Calculated properties

Ag$_{2}$CuIn [I$\bar{4}$m2] | AM05 | unit-cell volume (8 atoms): 131.3 Å³
BaPt2As [I-42d] | GGA-PBEsol | volume of the conventional unit cell (16 atoms): 432.7 Å³ | volume per atom: 27.04 Å³
W$_{4}$Se$_{7}$Te [Cm] | GFN1-xTB (tight binding) | cell volume V (24 atoms): 453.4 Å³ | volume per atom: 18.89 Å³
TaNb5N6 [P3m1] | GGA-PBE | unit cell volume: 158.8 Å³ | number of formula units Z: 1
Rb2MoWBr12 [R-3m] | GGA-PBEsol | unit cell volume (hexagonal axes): 1525 Å³ | number of atoms in the cell: 48
Ba$_{2}$ScTiO$_{6}$ [Fm$\bar{3}$m] | AM05 (remark: doubtful) | cell volume: 538.7 Å³ | number of formula units Z: 4
SrPtSb [P$\bar{6}$m2] | r²SCAN | cell volume V: 80.95 Å³ | number of formula units Z: 1 | volume per atom: 26.98 Å³
LuYCu2O4 [P-3m1] | r²SCAN | volume of the unit cell: 119.1 Å³ | number of formula units Z: 1
InAl$_{2}$P$_{3}$ [Immm] | PET-OMAD-S (machine-learned potential) | unit cell volume (Z = 2): 209.1 Å³
IrPdCuAl [F$\bar{4}$3m] | PET-OMat-S (machine-learned potential) | unit cell volume: 218.9 Å³ | number of atoms in the cell: 16
CuSn$_{2}$ [Fm$\bar{3}$m] | LDA+SOC | volume of the conventional unit cell: 254.5 Å³ | number of atoms in the cell: 12
Ba$_{2}$CuAuAs$_{2}$ [C2/m] | r²SCAN | cell volume V (24 atoms): 632.0 Å³
InGaAlN$_{3}$ [P3m1] | DFT-LDA | volume of the unit cell: 73.06 Å³ | number of formula units Z: 1
Lu2Te3 [Fddd] | r²SCAN+rVV10 | volume of the unit cell (Z = 16): 2601 Å³ | volume per atom: 32.51 Å³
YBiBr$_{6}$ [C2/m] | r²SCAN+D4 | cell volume (32 atoms): 1147 Å³
Ba$_{2}$AuSb [Fm$\bar{3}$m] | PET-OMat-S (machine-learned potential) | volume of the unit cell (Z = 4): 579.6 Å³